Calculated properties

triclinic Pt7Ni4Co (space group P-1) by r²SCAN -> states at the Fermi level per eV per atom of its element (Co 3d) 0.88, states at the Fermi level per eV per atom of its element (Ni 3d) 1.20, states at the Fermi level per eV per atom of its element (Pt 5d) 0.63
monoclinic GaV (space group P21/m) by r²SCAN (remark: The state that began with all its spins parallel has lost its moments, and lies 120 meV per spin above this order in r2SCAN, which is far less than parallel spins do in the model. So its spins don't follow the model, and none of these values can be relied on) -> mean spins with what they induce (V) 1.84 μB
monoclinic MoP5O15 (space group P21/m) by r2SCAN+U+rVV10 shifted to the HSE06 gap -> refractive index at 589 nm (along b) 1.66, refractive index at 589 nm (at 11° from c) 1.80, refractive index at 589 nm (at 25° from a) 1.86
rhombohedral PaInMn2O6 (space group R3) by r2SCAN+U -> energy of formation -2.63 eV per atom
Ba2CaBi2 (space group Cmc21), electrons by r2SCAN with spin–orbit coupling (remark: The undoped crystal's own electrons and holes change the coefficient by 10 μV/K or more up to 10¹⁸ per cm³ at 900 K, and the second set's often at heavier doping and lower temperature too. Those values hang on the gap, and on giving electrons and holes the same relaxation time. r2SCAN usually makes a gap too narrow) -> Seebeck coefficient at 300 K (doping 1e+18 per cm³) -386 μV/K, Seebeck coefficient at 300 K (doping 1e+19 per cm³) -197 μV/K, Seebeck coefficient at 300 K (doping 1e+20 per cm³) -63 μV/K, Seebeck coefficient at 300 K (doping 1e+21 per cm³) -39 μV/K
monoclinic C8H18N2O4 (space group C2/m), at 4.5 GPa by rVV10 (remark: without LO-TO splitting) -> top optical phonon 3100 cm⁻¹
Hg0.25Mg0.75S0.75Se0.25/GaAs on GaAs(110) by HSE06 with spin–orbit coupling (remark: this method failed a lab check: barrier for electrons) -> electron barrier from the first layer into the second 0.298 eV
ZrNi15Sb4 (space group P4/mmm) by r²SCAN -> net moment 0.04 μB per atom